{"formula": "Ba3SrCa2Te6", "sg": "C2/m", "xc": "r2SCAN+rVV10", "F_vib(50 K) [meV/atom]": 17, "F_vib(100 K) [meV/atom]": 9, "F_vib(200 K) [meV/atom]": -21, "F_vib(298 K) [meV/atom]": -63, "F_vib(600 K) [meV/atom]": -236, "F_vib(1000 K) [meV/atom]": -527}
{"formula": "BaY2F8", "sg": "P4/mmm", "case": "at a temperature of 300 K", "xc": "r2SCAN", "Λ_median of heat-carrying phonons [nm]": 17, "median vg of heat-carrying phonons [km/s]": 2.7, "median phonon lifetime (heat-carrying modes) [ps]": 7.3}